At the PBEsol level, Hg2ZnTe3 (Cc) shows a cell volume V of 770.4 Å³ and a number of formula units Z of 4.